{"formula": "zinc-blende InP", "sg": "F-43m", "case": "B substituting for In, 1 in 16", "xc": "DFT (LDA)", "remark": "doubtful: it includes the strain energy of another functional's geometry", "substitution energy [eV]": 1.08}